DFT results

According to LDA, Ga3Ni6Nb2Hf (Immm) (remark: doubtful: it includes the strain energy of another functional's geometry) has an E_mix (ref. NbNi2Ga and HfNi2Ga, both Fm-3m) of -5.021 meV/atom.